{"formula": "filled beta-cristobalite-type CsN₂Ta", "sg": "Fd3̄m", "xc": "HSE", "lowest zone-center optical phonon frequency (negative if imaginary) [cm⁻¹]": -82.71}
{"formula": "Zn3(BO3)2", "sg": "P-1", "xc": "r²SCAN", "B/G": 2.59, "longitudinal wave velocity [km/s]": 5.52, "transverse acoustic velocity [km/s]": 2.78, "average sound velocity [km/s]": 3.12, "Debye temperature [K]": 414, "minimum lattice thermal conductivity [W/(m K)]": 1.2}
{"formula": "C16H18BrNO4", "sg": "P21", "xc": "HSE", "calculated minimum direct band gap [eV]": 3.34, "calculated Eg^SOC [eV]": 3.33}
{"formula": "orthorhombic CCaGeRu₂", "sg": "Cmcm", "xc": "r²SCAN", "bare intraband plasma frequency ħω_p [eV]": 3.63, "unscreened plasma energy (minimum over polarisation directions) [eV]": 2.90, "lowest-energy plasmon [eV]": 15.58, "total solar absorptance of an opaque surface [%]": 46, "fraction of daylight transmitted by a 10-nm-thick film [%]": 34, "hyperbolic spectral bandwidth Δ(ħω) [eV]": 0.00}
{"formula": "monoclinic Br₂Cl₂H₂LiRb", "sg": "C2", "case": "+2.4% uniaxial strain along [010], other dimensions held", "xc": "r²SCAN", "directionally averaged hole effective mass (harmonic mean) [m0]": 1.638}
{"formula": "rhombohedral B₂Ir₅La₂", "sg": "R3̄m", "xc": "r²SCAN", "per-atom electron population of the occupied La(5d) states": 2.2, "centre of gravity of the occupied La 5d states with respect to the Fermi energy [eV]": -2.97, "per-atom electron population of the occupied La(4f) states": 0.3, "centre of gravity of the occupied La 4f states with respect to the Fermi energy [eV]": -1.97, "per-atom electron population of the occupied Ir(5d) states": 7.9, "centre of gravity of the occupied Ir 5d states with respect to the Fermi energy [eV]": -3.02}
{"formula": "orthorhombic Al₁₀MnRe", "sg": "Imm2", "xc": "PET-OMat-S (machine-learned potential)", "aggregate shear-wave velocity VS [km/s]": 4.037, "θD from the mean sound velocity [K]": 542.1}
{"formula": "Ca2Rh4ZnSb3", "sg": "P-4m2", "xc": "r²SCAN", "volume-normalised absorption cross-section of a small spherical particle in water over 400–700 nm [μm²/μm³]": 25, "volume-normalised absorption cross-section of a small spherical particle in water over 700–1350 nm [μm²/μm³]": 5.7}
{"formula": "monoclinic CuIr₂Y₂", "sg": "C2/c", "xc": "r²SCAN", "Y 4d contribution to N(EF) in states per eV per Y atom": 0.38, "Ir 5d contribution to N(EF) in states per eV per Ir atom": 0.38, "Cu 3d contribution to N(EF) in states per eV per Cu atom": 0.16}
{"formula": "monoclinic Mo₄Pd₅Pt₃", "sg": "C2", "xc": "GGA-PBEsol", "calculated band gap [eV]": 0.00}
{"formula": "monoclinic HgO₆PbTi₂", "sg": "C2/c", "xc": "r²SCAN", "average Bader volume per Pb atom [Å3]": 22.5, "average Bader volume per Hg atom [Å3]": 22.7, "average Bader volume per Ti atom [Å3]": 7.9, "average Bader volume per O atom [Å3]": 15.6}
{"formula": "monoclinic AgAl₂La₂", "sg": "C2/m", "xc": "r²SCAN", "per-atom electron population of the occupied La(5d) states": 2.2, "centre of gravity of the occupied La 5d states with respect to the Fermi energy [eV]": -1.61, "per-atom electron population of the occupied La(4f) states": 0.1, "centre of gravity of the occupied La 4f states with respect to the Fermi energy [eV]": -1.11, "per-atom electron population of the occupied Ag(4d) states": 9.7, "centre of gravity of the occupied Ag 4d states with respect to the Fermi energy [eV]": -5.18}
{"formula": "β-cristobalite silicon dioxide", "sg": "I4̄2d", "case": "+2% uniaxial strain along [110]", "xc": "GGA-PBEsol", "lowest zone-center optical phonon frequency (negative if imaginary) [cm⁻¹]": 113.9}
{"formula": "ZrTiCS", "sg": "P63mc", "xc": "r²SCAN", "N(EF) [per eV per atom]": 0.22}
{"formula": "Cmcm ZrSi2(001) on F-43m ScPtSb(110)", "xc": "r2SCAN+rVV10", "remark": "this method failed a lab check: work of separation", "ideal work of separation (W_sep) [J/m²]": 1.99}
{"formula": "monoclinic B₂Cu₂S₃Se", "sg": "C2", "case": "mobile electrons", "xc": "r2SCAN + spin-orbit coupling", "thermoelectric power at 900 K and a carrier density of 1e+18 cm⁻³ [μV/K]": -605, "thermoelectric power at 900 K and a carrier density of 1e+19 cm⁻³ [μV/K]": -409, "thermoelectric power at 900 K and a carrier density of 1e+20 cm⁻³ [μV/K]": -230, "thermoelectric power at 900 K and a carrier density of 1e+21 cm⁻³ [μV/K]": -98}
{"formula": "tetragonal As₄SiSnZn₂", "sg": "I4̄", "case": "V_As, in the growth that favours it most", "xc": "r2SCAN with HSE06 band edges", "remark": "further charges may be stable", "formation energy (charge 0, Fermi level at VBM) [eV]": 1.83, "formation energy (charge -1, Fermi level at VBM) [eV]": 2.71}
{"formula": "tetragonal HfRu₄Sn₃", "sg": "I4/mmm", "xc": "r²SCAN", "volume-normalised absorption cross-section of a small spherical particle in water over 400–700 nm [μm²/μm³]": 9.6, "volume-normalised absorption cross-section of a small spherical particle in water over 700–1350 nm [μm²/μm³]": 4.3}
{"formula": "tetragonal BiNNd₂", "sg": "P4/nmm", "case": "mobile electrons", "xc": "r2SCAN + spin-orbit coupling", "remark": "The undoped crystal's own electrons and holes change the coefficient by 10 μV/K or more up to 10²⁰ per cm³ at 300 K, up to 10²⁰ at 600 K and up to 10²¹ at 900 K, and the second set's often at heavier doping and lower temperature too. Those values, of which some even have their sign reversed, hang on the overlap, and on giving electrons and holes the same relaxation time. r2SCAN can close a real gap. In the DFT code and without spin-orbit coupling, HSE06 gives these bands no gap", "peak relaxation-time-normalized power factor at 300 K [×10¹⁰ W/(m K² s)]": 6.4, "peak relaxation-time-normalized power factor at 600 K [×10¹⁰ W/(m K² s)]": 16, "peak relaxation-time-normalized power factor at 900 K [×10¹⁰ W/(m K² s)]": 29}
{"formula": "MgO", "sg": "Fm-3m", "case": "N on O's site next to interstitial H", "xc": "r²SCAN", "ε(+1/0) − Ev [eV]": 0.17, "ε(0/-2) − Ev [eV]": 5.51}
{"formula": "(100)-oriented orthorhombic Al₂B₂Ru₃ surface", "sg": "Cmmm", "case": "7.6 Å film", "xc": "PET-MAD-S 1.6 (machine-learned potential)", "specific surface energy [J/m²]": 2.70}
{"formula": "interface between Rh₃Sr and HfO₂", "xc": "r2SCAN with HSE06 band edges", "remark": "a learned potential made the glass; doubtful", "p-type barrier height [eV]": 4.25}
{"formula": "orthorhombic C₈H₂₀BNaO₄", "sg": "P2₁2₁2", "xc": "r²SCAN", "na": 1.469, "nb": 1.466, "nc": 1.432}
{"formula": "NaAuThTe3", "sg": "Cmcm", "xc": "r2SCAN+rVV10", "mh* (∥ a) [m0]": 0.23, "m*h,∥c [m0]": 1.1}
{"formula": "SrCaH2Cl2", "sg": "P4mm", "xc": "r2SCAN + spin-orbit coupling", "SOC-induced valence-band spin splitting [meV]": 0.00, "conduction-band spin splitting [meV]": 0.00}
{"formula": "rhombohedral Co₈Ga₃GeTi₄", "sg": "R3̄m", "xc": "r²SCAN", "rigidity modulus [GPa]": 98.2, "Young's modulus [GPa]": 250, "Poisson's ratio σ": 0.27, "crystallographic density Dx [g/cm³]": 8.00, "bulk modulus B [GPa]": 182, "AU": 0.75}
{"formula": "monoclinic BaGa₂Ni₄Y₂", "sg": "C2/m", "xc": "r²SCAN", "ε2^inter(0.5 eV)": 78, "ε2^inter(0.75 eV)": 42, "ε2^inter(1 eV)": 30, "ε2^inter(1.25 eV)": 23, "ε2^inter(1.5 eV)": 19, "ε2^inter(2 eV)": 16}
{"formula": "tetragonal SnTiZn₂", "sg": "P4/mmm", "xc": "r²SCAN", "remark": "metallic, and in good metals electrons carry most of the heat", "electronic contribution to the thermal conductivity at 300 K (Wiedemann–Franz law) [W/(m K)]": 75, "B/G": 1.65, "longitudinal wave velocity [km/s]": 5.08, "transverse acoustic velocity [km/s]": 2.94, "average sound velocity [km/s]": 3.26, "Debye temperature [K]": 381, "minimum lattice thermal conductivity [W/(m K)]": 0.94}
{"formula": "K3LuSi2O7", "sg": "P63/mmc", "xc": "HSE", "calculated band gap [eV]": 5.21}
{"formula": "monoclinic elemental selenium", "sg": "C2/m", "xc": "r2SCAN+D3(BJ)", "crystallographic density Dx [g/cm³]": 4.526, "nearest-neighbor distance averaged over all atoms [angstrom]": 2.159, "unit-cell parameter a [angstrom]": 11.38, "b lattice parameter [angstrom]": 8.033, "c lattice constant [angstrom]": 5.604, "conventional unit-cell parameter β [deg]": 115.1, "lab value": "Se (gray (metallic), hexagonal, P3121): density = 4.81 g/cm³ (293 K)"}
{"formula": "In3GaO6", "sg": "R-3", "case": "Mg on In's site", "xc": "r2SCAN with HSE06 band edges", "remark": "further charges may be stable", "emission linewidth at 300 K for electron capture by the 0 charge state [eV]": 0.61}
{"formula": "monoclinic Cl₅La₂", "sg": "P2₁/m", "case": "at 600 K", "xc": "r2SCAN+rVV10", "third-order anharmonic force in classically sampled thermal configurations as a percent of the harmonic force": 28, "percent 4-phonon contribution to τ⁻¹ of heat-carrying phonons": 12, "coherence contribution to lattice thermal conductivity in percent": 15}